r2SCAN meta-GGA predicts that RhCuIn₂ (P4/mmm, tetragonal) has an electrons per atom (filled shells, In 5p) of 2.2 and a band centre from the Fermi level (filled shells, In 5p) of -4.12 eV.
r2SCAN meta-GGA predicts that LaCuGe3 (Cmmm) has an electrons per atom (filled shells, La 5d) of 2.3, a band centre from the Fermi level (filled shells, La 5d) of -2.84 eV, an electrons per atom (filled shells, La 4f) of 0.2, a band centre from the Fermi level (filled shells, La 4f) of -1.92 eV, an electrons per atom (filled shells, Cu 3d) of 9.7 and a band centre from the Fermi level (filled shells, Cu 3d) of -4.02 eV.
r2SCAN+rVV10 predicts that Na6TlBr8 (Fm-3m) has an electrons per atom (filled shells, Tl 6s) of 1.6, a band centre from the Fermi level (filled shells, Tl 6s) of -5.00 eV, an electrons per atom (filled shells, Tl 6p) of 1.2, an electrons per atom (filled shells, Br 4p) of 5.6 and a band centre from the Fermi level (filled shells, Br 4p) of -2.59 eV.
r2SCAN meta-GGA predicts that Ir₅CuGa₆ (P2/m, monoclinic) has an electrons per atom (filled shells, Ga 4p) of 2.2 and a band centre from the Fermi level (filled shells, Ga 4p) of -5.11 eV.